Simulation summary

Formula  Symmetry  Theory  Remark  Result
Tl2CaCeS4  P2/m  r²SCAN+rVV10  -  cell volume V (Z = 1) 211.6 Å³
La3NiBi  Pnma  r2SCAN  -  conventional cell volume 621.4 Å³; number of atoms in the cell 20
K2FeTeO6  R-3m  r²SCAN+U  -  volume of the conventional unit cell (hexagonal axes) 802.2 Å³; number of atoms in the cell 60
Cs2Te3  Cmc21  r2SCAN  -  unit-cell volume 940.8 Å³; number of formula units Z 4
Ti2MoWGe4Si4  C222  PET-OMat-S (machine-learned potential)  -  cell volume 352.9 Å³; number of formula units Z 2
TaMoS3Se  P3m1  PBE+D3(BJ)  -  unit cell volume 112.0 Å³; number of formula units Z 1; volume per atom 18.66 Å³
NiAu2Zn3  P4/mmm  r2SCAN  -  unit cell volume 85.58 Å³; number of atoms in the cell 6; volume per atom 14.26 Å³
InGaAlSb3  Imm2  SevenNet-0 (machine-learned potential)  -  unit-cell volume (12 atoms) 387.1 Å³
Tl2SnCl6  Fm-3m  r2SCAN  -  volume of the unit cell (Z = 4) 1006 Å³
K2MgVBr6  P21/c  r²SCAN+U+rVV10  -  unit cell volume (20 atoms) 557.8 Å³
PaUIr2  F-43m  r2SCAN  -  cell volume 291.2 Å³; number of atoms in the cell 16; volume per atom 18.20 Å³
TaVWN3  Amm2  PBEsol  -  volume of the unit cell 117.0 Å³; number of formula units Z 2
γ-MoNi3  -  r2SCAN  -  unit cell volume (8 atoms) 92.32 Å³; volume per atom 11.54 Å³
Cd3HgSSe3  Pm  r²SCAN+rVV10  -  cell volume (8 atoms) 222.7 Å³
PaPu2F12  C2/m  r²SCAN+U  -  cell volume (60 atoms) 925.8 Å³
chalcopyrite CGSe  I-42d  r2SCAN  -  cell volume V (16 atoms) 349.0 Å³
K2Po  I4/mmm  r²SCAN+D3(BJ)-ATM  -  conventional cell volume (Z = 2) 285.5 Å³; volume per atom 47.59 Å³
Ni5In  P-62m  HSE06  doubtful  unit cell volume (6 atoms) 74.97 Å³
Y3Si2F  P-4m2  PBEsol  -  volume of the unit cell (6 atoms) 136.3 Å³; volume per atom 22.72 Å³
TiPd2CoSi4  Pm  PET-OMat-S (machine-learned potential)  -  volume of the conventional unit cell (8 atoms) 112.1 Å³
InAl3As2Sb2  Pm  PBEsol  -  unit cell volume (8 atoms) 216.7 Å³; volume per atom 27.09 Å³
Zn4SSeTe2  Cm  Stillinger-Weber (force field)  -  unit-cell volume 398.8 Å³; number of formula units Z 2
V4SiC2S  P-6m2  HSE06  -  volume of the unit cell (8 atoms) 87.35 Å³; volume per atom 10.92 Å³
LiCuS4  P2/m  r2SCAN  -  volume of the unit cell (6 atoms) 101.6 Å³
Al2O3  R-3  PBEsol  -  unit cell volume (hexagonal axes) 269.9 Å³; number of atoms in the cell 30
Na2AgAuTe2  Amm2  PET-OMat-S (machine-learned potential)  -  conventional cell volume (48 atoms) 1324 Å³
Cs4KAu4Br  P4/mmm  r²SCAN+rVV10  -  unit cell volume (Z = 1) 355.5 Å³
MgYNO  P4/mmm  PBEsol  -  unit cell volume 50.02 Å³; number of formula units Z 1
CoV2C2  Pnnm  PBE  -  unit cell volume 178.4 Å³; number of formula units Z 4
Pb2LaTaO6  R-3  MACE-MPA-0+D3(BJ) (machine-learned potential)  -  unit-cell volume (hexagonal axes, Z = 3) 468.5 Å³
gold  I4/mmm  PBE  -  volume of the conventional unit cell (2 atoms) 36.76 Å³
GeIn3SbSe7  P3m1  rev-vdW-DF2  -  cell volume V 313.0 Å³; number of atoms in the cell 12